We ran r2SCAN+U on KNiAsO4·H2O [Pmn21] and found that its magnetic moment is 0.00 Bohr magnetons per atom.
When electrons in the conduction band of TlGaSe2 [No. 140] is calculated with r2SCAN+SOC (remark: The undoped crystal's own electrons and holes change the coefficient by 10 μV/K or more up to 10¹⁸ per cm³ at 600 K and up to 10¹⁹ at 900 K, and the second set's often at heavier doping and lower temperature too. Those values hang on the gap, and on giving electrons and holes the same relaxation time. r2SCAN usually makes a gap too narrow. HSE06 gives these bands a gap of 0.73 eV), the maximum S²σ/τ at 300 K is 3.1 ×10¹⁰ W/(m K² s), the maximum S²σ/τ at 600 K is 11 ×10¹⁰ W/(m K² s) and the maximum S²σ/τ at 900 K is 21 ×10¹⁰ W/(m K² s).
We ran r²SCAN on Ag3CuS2 [I41/amd] and found that its E_f is -0.13 eV/atom.
When Ag2Au2Ga3 [No. 12] is calculated with r²SCAN, the second-order elastic constant C46 is -0.4 GPa.
When a Cr substitutional on Zr (CrZr) in CsKZrS3 [No. 15] (at the chemical potential limit most favorable to the defect) is calculated with r2SCAN+rVV10 with HSE06 band edges (remark: further charges may be stable), the defect formation energy of the +3 charge state for EF at the valence band edge is -0.20 eV, the defect formation energy of the +2 charge state for EF at the valence band edge is -0.48 eV, the defect formation energy of the +1 charge state for EF at the valence band edge is 0.15 eV, the defect formation energy of the 0 charge state for EF at the valence band edge is 0.62 eV, the defect formation energy of the -1 charge state for EF at the valence band edge is 2.36 eV and the defect formation energy of the -2 charge state for EF at the valence band edge is 5.15 eV.
We ran r²SCAN on Ba5Mo3Tc2O15 [R-3m] and found that its crystal density is 7.09 g/cm³, its energy relative to competing phases is 36 meV/atom, its cohesive energy Ec is 5.84 eV/atom and its D(EF) is 0.34 per eV per atom.
We ran r2SCAN+rVV10 on P-3m1 SnSe2(0001) on R-3m SnSb2Te4(0001) and found that its work of separation per unit area is 0.244 J m⁻², its shortest film–substrate distance is 3.61 Å and its interface dipole is 0.451 eV.
We ran HSE on Tl23Hg(P2O7)6 [No. 1] and found that its calculated E_gap is 2.62 eV.
We ran r2SCAN+rVV10 on P21/m HfS3(001) on Pnnm RuSb2(110) and found that its work of separation per unit area is 0.425 J m⁻², its shortest film–substrate distance is 2.54 Å and its interface dipole is 1.15 eV.
When LaTiO2N [P21] is calculated with r²SCAN, the m*_DOS (electrons) is 2.2 m0, the effective density of states in the conduction band at 300 K is 8.4e+19 cm⁻³, the energy separation between the two lowest conduction bands is 0.14 eV, the effective mass (holes) is 1.3 m0, the hole density-of-states effective mass is 2.9 m0 and the Nv at 300 K is 1.2e+20 cm⁻³.
We ran r²SCAN on Ni in place of Ti at the interface of C54-TiSi2(010) on Si(001) (1.35×10¹⁴ per cm²) (remark: another sort of site lies lower; an idealized interface; this method failed its lab check) and found that its n-type Schottky barrier ΦBn is 0.37 eV and its p-type Schottky barrier height is 0.41 eV.
We ran r²SCAN on Ti2FeRu4RhB2 [P2/m] and found that its bare plasma frequency ωpl is 2.43 eV, its √⟨v_F²⟩ is 2.74 ×10⁵ m/s, its λ × ρ0 is 24.0 ×10⁻¹⁶ Ω m², its minimum unscreened plasma frequency is 2.11 eV, its largest principal value of ωp is 2.84 eV and its resistivity–mean free path product along the best axis is 18.4 ×10⁻¹⁶ Ω m².
When a vacancy–H defect pair (Vac_C–H_i) in 4H-SiC is calculated with HSE, the association energy (isolated defects minus complex) for (Vac_C–H_i)³⁺ from Vac_C²⁺ + H_i⁺ is 0.83 eV, the association energy (isolated defects minus complex) for (Vac_C–H_i)⁺ from Vac_C⁰ + H_i⁺ is 2.61 eV, the association energy (isolated defects minus complex) for (Vac_C–H_i)⁰ from Vac_C⁺ + H_i⁻ is 2.45 eV and the association energy (isolated defects minus complex) for (Vac_C–H_i)⁻ from Vac_C⁰ + H_i⁻ is 1.54 eV.
When SrPbAl4O8 [No. 31] is calculated with r²SCAN, the crystal density is 4.50 g/cm³ and the cohesive energy Ec is 5.98 eV/atom.
When SrAg2GeSi [No. 107] is calculated with r²SCAN, the unit cell dimension a is 4.422 Å, the unit cell dimension c is 10.65 Å, the crystal density is 6.445 g/cm³ and the mean distance to the closest neighbouring atom is 2.664 Å.
We ran r2SCAN+SOC on Bi2MgSe4 [No. 166] (remark: The undoped crystal's own electrons and holes change the coefficient by 10 μV/K or more up to 10¹⁸ per cm³ at 600 K and up to 10¹⁹ at 900 K, and the second set's often at heavier doping and lower temperature too. Those values, of which some even have their sign reversed, hang on the gap, and on giving electrons and holes the same relaxation time. r2SCAN usually makes a gap too narrow. HSE06 gives these bands a gap of 0.51 eV) and found that its intrinsic S at 300 K is -264 uV/K, its intrinsic S at 600 K is -155 uV/K and its intrinsic S at 900 K is -111 uV/K.